DFT results

r²SCAN + spin-orbit coupling gives electron carriers in TiS₂ in P6₃mc (remark: The undoped crystal's own electrons and holes change the coefficient by 10 μV/K or more up to 10¹⁹ per cm³ at 300 K, up to 10²⁰ at 600 K and up to 10²¹ at 900 K, and the second set's often at heavier doping and lower temperature too. Those values, of which some even have their sign reversed, hang on the gap, and on giving electrons and holes the same relaxation time. r2SCAN usually makes a gap too narrow. HSE06 gives these bands a gap of 0.68 eV) a highest power factor over relaxation time (300 K) of 45 ×10¹⁰ W/(m K² s), a highest power factor over relaxation time (600 K) of 86 ×10¹⁰ W/(m K² s) and a highest power factor over relaxation time (900 K) of 110 ×10¹⁰ W/(m K² s). r²SCAN+U predicts that MnGaNbO6 in P42nm has a hole mass (in the ab plane) of 1.6 m_e and a hole mass (along c) of 2.0 m_e. DFT (r2SCAN) gives Rb₂NaAl₃F₁₂ in R3̄m a formation energy of -3.6 eV/atom. r²SCAN+rVV10 gives La₄SbS₃ in Pmmm (remark: metallic, and in good metals electrons carry most of the heat) a bulk over shear modulus of 1.86, a longitudinal sound speed of 4.75 km/s, a transverse sound speed of 2.66 km/s, a mean sound speed of 2.96 km/s, a Debye temperature of 291 K and a minimum lattice thermal conductivity of 0.61 W/(m K).